Task: estimate the r²SCAN result for Ge2SiC (Pmm2) (+3% biaxial strain in the (001) plane, other dimensions held).
Answer: electronic DOS in a window of about ±0.2 eV centered on the Fermi energy 0.207 states/eV per atom, mean Fermi speed 8.969 10⁵ m/s, ħω_p (directional average) 5.423 eV and directionally averaged resistivity–mean free path product 16.73 10⁻¹⁶ Ω m²

Q: What does r2SCAN with HSE06 band edges give for a F_O center in SnTiO4 (Cm) (2a position (0.12, 0, 0.78), optimal growth conditions for forming this defect) (remark: further charges may be stable)?
A: The formation energy E_f of the defect with charge +1 for a Fermi level at the top of the valence band is -2.84 eV and the formation energy E_f of the defect with charge 0 for a Fermi level at the top of the valence band is 0.27 eV.

Task: estimate the r²SCAN result for RuLaGe (P4/nmm).
Answer: G-modulus 36.7 GPa, modulus of elasticity in tension 94.5 GPa, Poisson's ratio σ 0.29, ρ 7.80 g/cm3, modulus of hydrostatic compression 67.6 GPa and universal elastic anisotropy index 2.4

Q: What does r2SCAN+rVV10 give for amorphous aluminum hafnium scandium oxynitride (Hf/(Al+Hf+Sc) = 0.39, Sc/(Al+Hf+Sc) = 0.11, N/(N+O) = 0.47) (remark: a learned potential made the glass)?
A: The Cahill-Pohl minimum thermal conductivity at 300 K is 1.1 W/m-K, the high-T Cahill-Watson-Pohl minimum thermal conductivity is 1.3 W/m-K, the longitudinal acoustic velocity is 5.79 km s⁻¹ and the shear-wave velocity VS is 3.09 km s⁻¹.

Task: estimate the r2SCAN+rVV10 result for AuHg2RbCl8 (P-1).
Answer: first-neighbor distance r(Au–Cl) 2.31 Å, first-neighbor distance r(Hg–Cl) 2.32 Å and first-neighbor distance r(Rb–Cl) 3.19 Å

Q: What does r2SCAN+U+rVV10 give for Fe2PoCl8 (C2/m)?
A: The cell volume per atom is 27.0 Å³/atom.

Q: What does r²SCAN give for NdAsS (Pnma)?
A: The density of electronic states at εF is 0.005 per eV per atom.

Task: estimate the r²SCAN result for Y2Ni3PdGa4 (P-4m2).
Answer: 11 component of the elastic stiffness tensor in Voigt notation 151 GPa, 12 component of the elastic stiffness tensor in Voigt notation 101 GPa, 13 component of the elastic stiffness tensor in Voigt notation 109 GPa, 33 component of the elastic stiffness tensor in Voigt notation 160 GPa, 44 component of the elastic stiffness tensor in Voigt notation 55.9 GPa and 66 component of the elastic stiffness tensor in Voigt notation 44.6 GPa

Task: estimate the r²SCAN result for CuNiCa2 (Amm2).
Answer: modulus of the copper nuclear quadrupole coupling e²Qq/h 15.7 MHz and maximum copper nuclear quadrupole resonance (NQR) frequency 8.93 MHz

Task: estimate the r2SCAN + spin-orbit coupling result for hole transport in ZnTe (P63mc).
Answer: S (300 K, doping 1e+18 cm⁻³) 448 μV/K, S (300 K, doping 1e+19 cm⁻³) 257 μV/K, S (300 K, doping 1e+20 cm⁻³) 94 μV/K and S (300 K, doping 1e+21 cm⁻³) 25 μV/K

Q: What does r²SCAN give for electron self-trapping in Zn3Se2S (Cc) (remark: no self-trapped carrier was found)?
A: The trapping energy is 0.00 eV.

Q: What does r²SCAN give for Ga9Co2Ca (P6/mmm)?
A: The interband ε2 at 0.5 eV is 8.9, the interband ε2 at 0.75 eV is 14, the interband ε2 at 1 eV is 25, the interband ε2 at 1.25 eV is 37, the interband ε2 at 1.5 eV is 37 and the interband ε2 at 2 eV is 36.

Q: What does HSE give for Al2AgS3I (Cm)?
A: The minimum optical phonon frequency ω_min at the Γ point (imaginary modes negative) is 29.78 cm^-1.

Task: estimate the HSE result for Al3AuAg2Zr3 (P-62m).
Answer: formation enthalpy -0.36 eV/atom

Task: estimate the r²SCAN result for In3AlP3Sb (Pm) (uniaxial strain ∥ [100]: +1.2%).
Answer: calculated minimum direct band gap 0.555 eV

Task: estimate the r²SCAN result for TiAuAl (P63/mmc).
Answer: orbital-resolved DOS at EF for Ti 3d (eV⁻¹ per Ti atom) 1.25, orbital-resolved DOS at EF for Au 5d (eV⁻¹ per Au atom) 0.11 and orbital-resolved DOS at EF for Al 3p (eV⁻¹ per Al atom) 0.19

Task: estimate the r²SCAN result for Ni2PbGe (Pbcm).
Answer: bulk modulus 117 GPa

Q: What does OFR2 give for CoInSb (F-43m)?
A: The formation enthalpy is -0.06 eV/atom.

Q: What does HSE give for ZrK2TeO6 (Fm-3m)?
A: The calculated Eg^dir is 4.19 eV, the calculated electronic band gap Eg with SOC included is 4.16 eV and the calculated SOC-corrected minimum direct gap is 4.20 eV.

Q: What does r²SCAN give for a (001)-oriented Ba2P2TeO9 surface (P-1) (O-terminated, with Ba beneath)?
A: The specific surface energy is 0.65 J/m^2.

Task: estimate the GGA-PBEsol result for La2SSe2 (C2/m).
Answer: calculated E_gap 1.76 eV

Task: estimate the r2SCAN+rVV10 result for BaPb2(BO3)2 (P-3).
Answer: modulus of the oxygen nuclear quadrupole coupling e²Qq/h 4.06 MHz and maximum oxygen nuclear quadrupole resonance (NQR) frequency 1.08 MHz

Q: What does r2SCAN+SOC give for Au6ZrSc (P4/mmm) (in the ScZrRh6 lattice)?
A: The electronic DOS in a window of about ±0.2 eV centered on the Fermi energy is 0.763 states/eV per atom.

Task: estimate the HSE result for CaBiVO5 (P21/c).
Answer: calculated Eg^dir 4.51 eV, calculated electronic band gap Eg with SOC included 4.34 eV and calculated SOC-corrected minimum direct gap 4.39 eV

Q: What does SevenNet-l3i5+D3(BJ) (machine-learned potential) give for CCl3F3Si (C2/m) (at p = 2 GPa)?
A: The minimum optical phonon frequency ω_min at the Γ point (imaginary modes negative) is 19.36 cm^-1.

Q: What does r2SCAN+rVV10 give for hexagonal InN (11-20) with a rhombohedral BaTiO3 (11-20) overlayer?
A: The work of separation W_sep is 1.27 J/m^2, the shortest interatomic distance across the interface is 2.10 Å and the interface dipole (ID) is -0.897 eV.

Q: What does r²SCAN give for Au5CuLa6 (Immm)?
A: The resistivity–mean free path product along the worst axis is 13.9 ×10⁻¹⁶ Ω m².

Q: What does r2SCAN with HSE06's shift give for amorphous Si0.85Al0.15O1.93 (remark: a learned potential made the glass)?
A: The calculated Eg (Tauc) is 7.245 eV and the index of refraction at 633 nm is 1.486.

Q: What does HSE give for a F_N center (next to 4 Hf and 2 Zr) in ZrHf3N2 (C2/m) (on 1 of 12 sublattice sites)?
A: The electronic DOS in a window of about ±0.4 eV centered on the Fermi energy is 0.451 states/eV per atom.

Q: What does r2SCAN + spin-orbit coupling give for BaPtCl6 (R-3m)?
A: The SOC-induced valence-band spin splitting is 0.00 meV, the α (VB spin splitting) is 0.00 eV Å, the energy separation of the spin-split conduction bands is 0.00 meV and the spin-splitting strength α in the conduction band is 0.00 eV Å.

Task: estimate the SCAN result for Sr2Au3Ge (R-3m) (-0.75% biaxial strain in the (0001) plane).
Answer: electronic DOS in a window of about ±0.2 eV centered on the Fermi energy 0.386 states/eV per atom

Q: What does r²SCAN give for Ni7Sc (Fm-3m)?
A: The orbital-resolved DOS at EF for Sc 3d (eV⁻¹ per Sc atom) is 0.40 and the orbital-resolved DOS at EF for Ni 3d (eV⁻¹ per Ni atom) is 1.09.